First-principles data

## Si→B substitution at the NiSi₂(110)/Si(110) junction interface, 0.8×10¹⁴ atoms/cm²
DFT-r2SCAN results
remark: a nearly equal site gives another shift; an idealized interface; this method failed its lab check
n-SBH shift relative to the undoped interface: 0.20 eV